According to HSE06, Ga1 Pd2 Y3 (P4/mmm, No. 123) has a cell volume V of 132.6 Å³, a number of atoms in the cell of 6 and a volume per atom of 22.09 Å³. According to LDA, Al1 V5 (Cmmm, No. 65) has a cell volume V of 155.4 Å³ and a number of atoms in the cell of 12. At the r2SCAN level, Bi2 In1 O6 (P321, No. 150) shows a cell volume V (27 atoms) of 371.0 Å³. According to r²SCAN+rVV10, As3 K2 Mo3 (P-6m2, No. 187) has a cell volume V of 389.6 Å³, a number of atoms in the cell of 16 and a volume per atom of 24.35 Å³. According to PBEsol, Au1 Ga1 S2 (P42/m, No. 84) has a cell volume V (Z = 2) of 222.1 Å³. At the PBEsol level, Ag2 Rh3 Sb1 (P-3m1, No. 164) shows a cell volume V of 92.74 Å³ and a number of atoms in the cell of 6. At the r2SCAN level, B1 Co3 Fe1 Th1 (P6/mmm, No. 191) shows a cell volume V of 153.2 Å³, a number of atoms in the cell of 12 and a volume per atom of 12.77 Å³. According to r2SCAN, Ca2 Mo1 O4 (C2/m, No. 12) has a cell volume V (14 atoms) of 204.7 Å³ and a volume per atom of 14.62 Å³. According to PBE, Cd1 Ge2 P4 Zn1 (I-4, No. 82) has a cell volume V of 348.1 Å³ and a number of formula units Z of 2. According to r2SCAN, Al4 As7 Ga2 Li1 Sn1 (R3m, No. 160) has a cell volume V (hexagonal axes, 45 atoms) of 1061 Å³ and a volume per atom of 23.58 Å³. At the r2SCAN level, aluminum nitride (P-6m2, No. 187) shows a cell volume V (Z = 1) of 17.51 Å³. According to PET-OMAD-S (machine-learned potential), calcium fluoride (P42/mnm, No. 136) has a cell volume V (6 atoms) of 94.03 Å³. According to MACE-MPA-0 (machine-learned potential), Hf1 N6 Nb2 Ti2 Zr1 (P3m1, No. 156) has a cell volume V of 260.1 Å³ and a number of formula units Z of 2. At the r2SCAN level, Cs1 Ho1 Te3 Zn1 (Cmcm, No. 63) shows a cell volume V of 877.4 Å³ and a number of atoms in the cell of 24. At the CHGNet 0.3.0 (machine-learned potential) level, NiFe3O6 (Cmmm) (remark: not the ground state) shows a cell volume V (20 atoms) of 217.3 Å³. At the r²SCAN+rVV10 level, Sb3O2S3 (I4/mmm) shows a cell volume V of 605.4 Å³, a number of formula units Z of 4 and a volume per atom of 18.92 Å³. At the PBEsol level, Nb4Cr (I4/m) shows a cell volume V of 162.4 Å³, a number of formula units Z of 2 and a volume per atom of 16.24 Å³. At the r²SCAN+U level, Ca2 Mn1 O6 Ru1 (C2/m, No. 12) shows a cell volume V of 226.8 Å³ and a number of formula units Z of 2. At the r2SCAN level, Ba1 Ir2 Si2 (I4/mmm, No. 139) shows a cell volume V of 205.1 Å³ and a number of formula units Z of 2. According to r2SCAN, beta-K2CO3 (C2/c) has a cell volume V of 372.2 Å³ and a number of atoms in the cell of 24. At the PET-MAD-S 1.6 (machine-learned potential) level, C1 Mg1 S1 Sn1 (R3m, No. 160) shows a cell volume V (hexagonal axes, Z = 3) of 246.4 Å³ and a volume per atom of 20.53 Å³. According to PET-OMat-S (machine-learned potential), praseodymium cuprate (I4/mmm, No. 139) has a cell volume V (14 atoms) of 199.1 Å³. According to SevenNet-l3i5 (machine-learned potential), Ga1 Ru1 Sr2 (R3m, No. 160) has a cell volume V (hexagonal axes) of 408.6 Å³ and a number of atoms in the cell of 12. At the r²SCAN+rVV10 level, Cd1 Te2 Zn1 (R3m, No. 160) shows a cell volume V (hexagonal axes) of 375.6 Å³ and a number of formula units Z of 3.